First-principles data

## trichromium silicide (space group #223), Cr vacancy migration, path: the easiest that leads in all three directions
r²SCAN on a learned potential's paths results
migration barrier Em for 3D percolation: 2.84 eV

## 3R-tungsten(IV) sulfide (space group #160), diffusion of interstitial S, path: the easiest that leads in all three directions
r²SCAN+rVV10 on a learned potential's paths results
migration barrier Em for 3D percolation: 4.10 eV